Calculated properties

| formula | symmetry | functional | conventional cell volume (12 atoms) [Å³] |
|---|---|---|---|
| ZnSi$_3$SbAs | P-3m1 | r2SCAN+rVV10 | 278.8 |